V-Au compound VAu2 (space group Cmcm) / HSE / total spin moment 0.00 μB per formula unit
ZrNbMoN5 (space group P4mm) / r²SCAN / total spin moment 0.00 μB per formula unit
LiBrO3 (space group R3m) / r²SCAN / total spin moment 0.00 μB per formula unit
PtFeCoNi5 (space group Immm) / GGA-PBEsol (remark: another spin order may be lower) / total spin moment 7.92 μB per formula unit
Cu-Au-Sn compound CuAuSn (space group F-43m) / r²SCAN / total spin moment 0.00 μB per formula unit
La-Mn-In compound La2Mn2In (space group P4/mbm) / GGA-PBE (remark: another spin order may be lower) / total spin moment 5.62 μB per formula unit
CaCl2 (space group I-42d) / HSE / total spin moment 0.00 μB per formula unit
BaTi2V2O9 (barium titanium vanadium oxide) (space group Pmmn) / PBE+U (remark: another spin order may be lower) / total spin moment 2.00 μB per formula unit
Zr2SnO6 (zirconium tin oxide) (space group P321) / r2SCAN+rVV10 / total spin moment 0.00 μB per formula unit
Ba2Sr2Mn2O7 (barium strontium manganese oxide) (space group P21/c) / r²SCAN / total spin moment 0.00 μB per formula unit
K2Mg3SiAs4 (space group C222) / r2SCAN+rVV10 / total spin moment 0.00 μB per formula unit
Li3Ta5V3Fe3Co5Si8 (space group R3m) / r²SCAN / total spin moment 0.00 μB per formula unit
Pr3Si2S8I (space group C2/c) / r2SCAN+rVV10 (remark: 4f moments left out) / total spin moment 0.00 μB per formula unit
C14H20CuF12N2O2 (space group P2/c) / LDA (remark: another spin order may be lower) / total spin moment 1.00 μB per formula unit
NaSc2Se3 (sodium scandium selenide) (space group P-3m1) / r²SCAN / total spin moment 0.00 μB per formula unit
NaCa2ScO4 (sodium calcium scandium oxide) (space group I4/mmm) / r²SCAN / total spin moment 0.00 μB per formula unit